Task: estimate the r2SCAN+rVV10 result for amorphous Ge30P10Se20S40 (remark: a learned potential made the glass; this method failed its lab check; its conductivities tend to be low).
Answer: Allen-Feldman thermal conductivity (100 K) 0.166 W/(m K), Allen-Feldman thermal conductivity (150 K) 0.183 W/(m K), Allen-Feldman thermal conductivity (200 K) 0.191 W/(m K), Allen-Feldman thermal conductivity (250 K) 0.195 W/(m K), Allen-Feldman thermal conductivity (400 K) 0.201 W/(m K) and Allen-Feldman thermal conductivity (500 K) 0.202 W/(m K)

Task: estimate the r2SCAN result for orthorhombic CrFe14Zn in Cmmm, orthorhombic.
Answer: quadrupole coupling size (Zn) 7.05 MHz and highest NQR line (Zn) 2.10 MHz

Task: estimate the r2SCAN with HSE06 band edges result for the Hf–ZnS(110) interface (remark: this method failed a lab check: a barrier's change between two contacts on one III–V crystal; this method failed a lab check: a barrier's change between two nitrides or other such compounds on Si or Ge).
Answer: electron barrier 0.85 eV and hole barrier 2.50 eV

Q: What does r2SCAN+U shifted to the HSE06 gap give for triclinic NiCo3F8 in P1, triclinic?
A: The refractive index at 589 nm (at 20° from b) is 1.49, the refractive index at 589 nm (at 33° from a) is 1.49 and the refractive index at 589 nm (at 7° from c) is 1.52.

Task: estimate the r2SCAN result for monoclinic ordered ScPtGa1.5Al0.5 in Cm, monoclinic.
Answer: resistivity times mean free path along worst axis 24.8 ×10⁻¹⁶ Ω m²

Task: estimate the PET-OMat-S (machine-learned potential) result for monoclinic Sc4Zr2Pd5Pt in C2/m, monoclinic.
Answer: elastic Debye temperature 269.5 K

Task: estimate the r2SCAN result for ilmenite-type zinc metatitanate in R-3, rhombohedral (calculated at 600 K).
Answer: lattice thermal conductivity 3.2 W/(m K), isotopically pure lattice thermal conductivity 3.2 W/(m K), lattice thermal conductivity in 100 nm grains 2.7 W/(m K), lattice thermal diffusivity 0.86 mm²/s, isochoric heat capacity 3.73 MJ/(m³ K) and heat capacity weighted anharmonic linewidth percent of frequency 7.3

Q: What does r2SCAN with the coupling to phonons give for Sc3Nb4C3N4 in R-3m (spin-orbit: if heavy)?
A: The Sommerfeld coefficient γ in r2SCAN, with any correction for spin-orbit coupling is 15.74 mJ/(mol K²).

Q: What does r2SCAN give for rhombohedral Dy2PtAl6Si4 in R-3m, rhombohedral (remark: metallic, and in good metals electrons carry most of the heat)?
A: The bulk over shear modulus is 1.70, the longitudinal sound speed is 5.64 km/s, the transverse sound speed is 3.24 km/s, the mean sound speed is 3.60 km/s, the Debye temperature is 399 K and the minimum lattice thermal conductivity is 0.93 W/(m K).

Task: estimate the r2SCAN result for tetragonal FeCo2Ga3 in P4/mmm, tetragonal.
Answer: net magnetic moment 0.00 μB per atom

Task: estimate the r2SCAN+rVV10 result for cubic LaAlO3(110) with a CaF2(110) overlayer, lattice match 2.
Answer: work of separation 1.04 J/m², shortest distance across 1.88 Å and interface dipole -2.16 eV

Q: What does r2SCAN give for rhombohedral RbCd(NO2)3 in R3, rhombohedral (remark: signs depend on the cell's orientation)?
A: The piezoelectric stress coefficient (e11) is 0.16 C/m², the piezoelectric stress coefficient (e14) is 0.02 C/m², the piezoelectric stress coefficient (e15) is -0.06 C/m², the piezoelectric stress coefficient (e22) is 0.03 C/m², the piezoelectric stress coefficient (e31) is -0.05 C/m² and the piezoelectric stress coefficient (e33) is -0.01 C/m².

Task: estimate the r2SCAN+rVV10 result for GaP(110) with a cubic La2O3(110) overlayer.
Answer: work of separation 1.41 J/m², shortest distance across 1.91 Å and interface dipole -3.30 eV

Q: What does r2SCAN+rVV10 give for Sr3GeTe4 in Pmn21?
A: The elastic constant (C11) is 90.1 GPa, the elastic constant (C12) is 8.8 GPa, the elastic constant (C13) is 8.8 GPa, the elastic constant (C22) is 80.7 GPa, the elastic constant (C23) is 8.9 GPa and the elastic constant (C33) is 80.6 GPa.

Task: estimate the r2SCAN result for YAgTe2 in P-421m.
Answer: highest zone-centre vibration of the computed cell 157.3 cm⁻¹

Q: What does HSE06 give for LiTiRhPb in F-43m (on the lattice of LiZrRhPb)?
A: The calculated band gap is 1.27 eV.